Computed values

Crystal & Space group & Case & Functional & Remark & Result \\
\hline
AlAuRuMn & F4̄3m & - & GGA-PBEsol & - & lowest optical-branch frequency at the BZ center (negative for an imaginary mode) 139.2 1/cm \\
Al₂Ti₅ & C2/m & - & r²SCAN & without LO-TO splitting & maximum zone-center phonon frequency (no LO-TO splitting) 328 1/cm \\
SnNiF₆ & R3̄ & -3% [0001] uniaxial strain, lateral dimensions fixed & vdW-DF-C09 & doubtful: it relaxed to a cell whose proportions differ from the given one's by over 8% & magnetic moment 0.25 Bohr magnetons per atom \\
WMoSe4 & Cmm2 & holes & r2SCAN+SOC & The undoped crystal's own electrons and holes change the coefficient by 10 μV/K or more up to 10¹⁸ per cm³ at 900 K, and the second set's often at heavier doping and lower temperature too. Those values hang on the gap, and on giving electrons and holes the same relaxation time. r2SCAN usually makes a gap too narrow. HSE06 gives these bands a gap of 1.43 eV & maximum PF/τ at 300 K 8.1 ×10¹⁰ W/(m K² s); maximum PF/τ at 600 K 23 ×10¹⁰ W/(m K² s); maximum PF/τ at 900 K 38 ×10¹⁰ W/(m K² s) \\
Lu₃CAs & Cmcm & - & r²SCAN & - & formation energy per atom -0.97 eV/atom \\
Al₄PdRuY₂ & Amm2 & - & r²SCAN & - & reflectivity (450 nm) 47 %; reflectivity (550 nm) 52 %; reflectivity (633 nm) 56 %; reflectivity (650 nm) 57 % \\
Eu₂Sr₂P₂O & I4/mmm & - & r2SCAN+rVV10 & - & spectral position of the reflectivity minimum 700 nm; reflectivity at the dip 21 % \\
La₆Ge₂SbTe₃ & C2/m & - & r2SCAN+rVV10 & - & free-carrier plasma frequency 2.57 eV; root mean square (RMS) electron velocity on the Fermi surface 6.04 ×10⁵ m/s; ρ·λ 46.3 ×10⁻¹⁶ Ω m²; lowest plasma frequency ω_p 2.21 eV; Drude plasma energy (maximum over directions) 2.84 eV; product of bulk resistivity and mean free path (ρ_0λ) along the optimal axis 39.3 ×10⁻¹⁶ Ω m² \\
VSn₂KBr₈ & P1̄ & - & r2SCAN+U+rVV10 & - & zz component of the K electric-field-gradient tensor in its principal axis system -1.66 ×10²¹ V/m²; EFG asymmetry parameter η at the K site 0.63; magnitude of the K quadrupole coupling constant 2.42 MHz; highest-frequency K NQR line 1.29 MHz; zz component of the Sn electric-field-gradient tensor in its principal axis system -7.11 ×10²¹ V/m²; EFG asymmetry parameter η at the Sn site 0.24 \\
BeZn3S4 & R3m & +1.6% uniaxial strain along [1-100] & GGA-PBEsol & - & energy relative to the unstrained structure 1.440 meV per atom; uniaxial stress (+ tensile, − compressive) 1.612 GPa \\
α-CaSiN₂ & - & Tb_Ca, Wyckoff position 8c at (0.15, 0.23, 0.19), growth conditions giving the defect its lowest formation energy & r2SCAN with HSE06 band edges & further charges may be stable & E_form at the VBM (q = +1) -2.26 eV; E_form at the VBM (q = 0) 1.61 eV; E_form at the VBM (q = -1) 6.46 eV \\
ordered CoAs₀.₂₅P₀.₇₅ & Pm & - & r²SCAN & - & G-modulus 107 GPa; E-modulus 271 GPa; Poisson's coefficient ν 0.26; D_calc 7.10 g cm⁻³; hydrostatic bulk modulus 187 GPa; universal elastic anisotropy (A_U) 0.12 \\